Computed values

1. PtMnBi2O8 (Cmmm, orthorhombic): r2SCAN meta-GGA 6s-projected local density of states at the Fermi level per eV per bismuth atom 0.22, 6p-projected local density of states at the Fermi level per eV per bismuth atom 0.029, 3d-projected local density of states at the Fermi level per eV per manganese atom 0.39, 5d-projected local density of states at the Fermi level per eV per platinum atom 0.26, 2p-projected local density of states at the Fermi level per eV per oxygen atom 0.16
2. Rh2FeV (P4/mmm, tetragonal): r2SCAN meta-GGA shear modulus 102 GPa, modulus of elasticity 265 GPa, Poisson's ratio ν 0.29, theoretical density 9.75 g/cm3, incompressibility K 214 GPa, universal anisotropic index 0.82
3. Np2MgRb2Se6 (C2/m, monoclinic): r2SCAN+rVV10 shifted to the HSE06 gap index of refraction at 589 nm for light polarized perpendicular to the ab-plane 2.21, refractive index n along [010] at λ = 589 nm 2.51, refractive index n_a at 589 nm 2.51
4. Nb2Ti4N7 (P-3m1, trigonal): r2SCAN meta-GGA shear modulus 175 GPa, modulus of elasticity 439 GPa